Computed values

[r2SCAN+rVV10] NaHSe (sodium hydroselenide) (I4mm, #107): formation energy per atom = -0.64 eV atom⁻¹ [expt.: NaHSe (phase not stated): formation enthalpy = -27.8 kcal/mol, or -0.402 eV/atom (298 K)]
[vdW-DF2] YCu2O4 (I4_1/a, #88), +1.5% biaxial strain in the (001) plane: density of electronic states g(E) within roughly 0.4 eV on either side of the Fermi level = 0.376 states/eV per atom, DOS spin polarization near EF = 27.48 %, maximum site-projected spin moment = 0.255 Bohr magnetons
[r²SCAN] Y2Zn3Ge4 (Cmce, #64): Im ε_inter at ħω = 3 eV = 19, Im ε_inter at ħω = 5 eV = 8.3
[r2SCAN + SOC] cristobalite silicon(IV) oxide (P4_12_12, #92): valence-band spin splitting = 0.00 meV, spin splitting of the conduction band = 0.00 meV
[HSE06 + SOC] half-Heusler MgCuBi: intrinsic conductivity normalised by the relaxation time τ at 300 K = 220 ×10¹⁸ per Ω m s, intrinsic conductivity normalised by the relaxation time τ at 600 K = 220 ×10¹⁸ per Ω m s, intrinsic conductivity normalised by the relaxation time τ at 900 K = 220 ×10¹⁸ per Ω m s
[r²SCAN] Cs4K2SbP (P-6m2, #187), +2% uniaxial strain along [0001], other dimensions held: electron effective mass = 0.20 m0
[r2SCAN + SOC] CoNbO4 (C2/m, #12): valence-band spin splitting = 0.00 meV, valence-band spin-splitting strength αv = 0.00 eV Å, spin splitting of the conduction band = 0.00 meV, conduction-band spin-splitting coefficient α = 0.00 eV Å
[HSE] MgLaSn (I4/mmm, #139): volume per atom = 28.8 A^3/atom
[r²SCAN] Zr3Pd4 (R-3, #148): ω_max = 198 cm⁻¹
[r²SCAN] Fe2Co5Ni (I4/mmm, #139): volume per atom = 11.0 A^3/atom
[r2SCAN+U+rVV10] Cs3Cr2Br9 (P6_3/mmc, #194): density of states effective mass for electrons = 3.4 m0, effective conduction band density of states (300 K) = 1.6e+20 cm⁻³, energy separation to the next conduction band of the same spin = 0.00 eV, mh* = 3.6 m0, valence-band density-of-states effective mass = 2.8 m0, effective valence band density of states (300 K) = 1.2e+20 cm⁻³
[r²SCAN] NbW7 (P4/mmm, #123), +3.6% uniaxial strain along [110]: average transverse strain = -0.919 %